Simulation summary

ReWSe₂S₂, isolated sheet by r²SCAN (remark: doubtful: the cell and its end members may not have kept one structure) => energy of mixing from WReS4 and WReSe4 as such sheets -1.201 meV/atom